## BaAg2F8 in I422
r²SCAN results
conventional cell volume (22 atoms): 387.9 Å³

## Al<sub>2</sub>Fe<sub>2</sub>SiB<sub>6</sub> in Cmmm
PBEsol results
conventional cell volume (Z = 2): 183.9 Å³

## LiNbO3-type zinc metastannate in R3c
rigid-ion Morse (force field) results
conventional cell volume (hexagonal axes, 30 atoms): 330.9 Å³

## AlGa<sub>5</sub>P<sub>4</sub>As<sub>2</sub> in P3m1
GFN1-xTB (tight binding) results
conventional cell volume (12 atoms): 286.3 Å³